Calculated properties

## rutile RuO2
r²SCAN results
cell volume V: 62.88 Å³
number of formula units Z: 2

## ZrMoP2 (space group Imm2)
GGA-PBEsol results
unit cell volume: 127.7 Å³
number of formula units Z: 2
volume per atom: 15.96 Å³